First-principles data

Within DFT (r2SCAN), fct FePt is found to have a total spin moment of 3.6 μB per formula unit. Within DFT (LDA), TiCo3 (P63/mmc) is found to have a total spin moment of 0.67 μB per formula unit. Cu5O4(PO4)2 (Pc) was studied in DFT (r2SCAN), where its total spin moment equals 0.00 μB per formula unit. Within r²SCAN+rVV10, K$_3$Nb$_6$SBr$_{17}$ (C2/c, No. 15) is found to have a total spin moment of 0.00 μB per formula unit. Within DFT (PBE), the lithium nickel titanium oxide Li$_2$NiTiO$_4$ (Imma, No. 74) is found to have a total spin moment of 0.00 μB per formula unit. half-Heusler YPdBi was studied in r²SCAN+rVV10, where its total spin moment equals 0.00 μB per formula unit. Within DFT (r2SCAN), the chromium mercury telluride CrHgTe$_4$ (P2/m, No. 10) is found to have a total spin moment of 0.00 μB per formula unit. Within SOGGA, DyRuAsO (P4/nmm) (remark: another spin order may be lower) is found to have a total spin moment of 4.91 μB per formula unit. Within DFT (r2SCAN), the hafnium copper beryllium germanide Hf$_3$CuBe$_2$Ge$_3$ (P-62m, No. 189) is found to have a total spin moment of 0.00 μB per formula unit. Within hybrid DFT (HSE06), chalcopyrite CuAlSe$_2$ is found to have a total spin moment of 0.00 μB per formula unit. BaSr2Fe2SnO9 (P-3m1) was studied in DFT (PBEsol) (remark: another spin order may be lower), where its total spin moment equals 7.69 μB per formula unit. Within DFT (PBEsol), AlSi$_2$P (R3m, No. 160) is found to have a total spin moment of 0.00 μB per formula unit. LuHg2 (P6/mmm) was studied in r²SCAN+rVV10, where its total spin moment equals 0.00 μB per formula unit. Within DFT (PBEsol), CaHPO$_4$ (Cc, No. 9) is found to have a total spin moment of 0.00 μB per formula unit. ReNBr (Pmmn, No. 59) was studied in r²SCAN+rVV10, where its total spin moment equals 0.00 μB per formula unit. Within r²SCAN+U+rVV10, CuCrO4 (P-1) (remark: the magnetic order is undecided) is found to have a total spin moment of 0.33 μB per formula unit. Within DFT (r2SCAN), HfNbSi2 (Pmmn) is found to have a total spin moment of 0.00 μB per formula unit. Within DFT (r2SCAN), intermetallic HfNi$_{12}$Zn$_3$ (Im-3m, No. 229) is found to have a total spin moment of 4.24 μB per formula unit. Within DFT (r2SCAN), the palladium platinum silicide PdPtSi (Pnma, No. 62) is found to have a total spin moment of 0.00 μB per formula unit. Within r²SCAN+rVV10, Cs$_4$Cd$_2$GeSiTe$_8$ (Pca2$_1$, No. 29) is found to have a total spin moment of 0.00 μB per formula unit. Within hybrid DFT (HSE06), Cd3Mn2SeTe4 (I-4m2) (remark: not the ground state) is found to have a total spin moment of 10.0 μB per formula unit. Within r²SCAN+rVV10, HfVS$_2$Te$_2$ (P-3m1, No. 164) (remark: another spin order may be lower) is found to have a total spin moment of 1.33 μB per formula unit. Within r²SCAN+rVV10, intermetallic EuAgBi (P6$_3$/mmc, No. 194) is found to have a total spin moment of 7.00 μB per formula unit. Within DFT (r2SCAN), intermetallic Cu$_{13}$Al$_3$ (P4/mmm, No. 123) is found to have a total spin moment of 0.00 μB per formula unit. Within DFT (r2SCAN), the manganese aluminum boride MnAlB (Cmcm, No. 63) is found to have a total spin moment of 0.00 μB per formula unit. Within DFT (r2SCAN), MgIr3 (Imm2) is found to have a total spin moment of 0.00 μB per formula unit. the calcium iridium oxide CaIr$_2$O$_4$ (P2/m, No. 10) was studied in r²SCAN+rVV10, where its total spin moment equals 0.00 μB per formula unit. the calcium indium bromide CaInBr$_3$ (Cmcm, No. 63) was studied in DFT (r2SCAN), where its total spin moment equals 0.00 μB per formula unit. Within DFT (r2SCAN), the lithium manganese iron oxide Li$_3$Mn$_2$Fe$_3$O$_8$ (P1, No. 1) is found to have a total spin moment of 5.00 μB per formula unit. Within r²SCAN+rVV10, HgAl$_2$TeSe$_3$ (P1, No. 1) is found to have a total spin moment of 0.00 μB per formula unit. Within r²SCANh, Mg$_7$CdAl$_{16}$Ge$_8$N$_{32}$ (I-42m, No. 121) is found to have a total spin moment of 0.00 μB per formula unit. Within vdW-DF, intermetallic ScMnPt$_2$ (I4/mmm, No. 139) is found to have a total spin moment of 4.24 μB per formula unit.